According to LDA, cubic V3CrPt12 (Im-3m) has a magnetocrystalline anisotropy (positive for an easy axis) of 0.000 meV/atom, a magnetocrystalline anisotropy per volume (positive for an easy axis) of 0.000 MJ/m³, an orbital moment of the most magnetic element of 0.093 μB, an energy of mixing from VPt3 and CrPt3 in the Pm-3m structure of -14.62 meV/atom, a Poisson's ratio (Hill average) of 0.304 and a longitudinal speed of sound in a polycrystal of 5.008 km/s.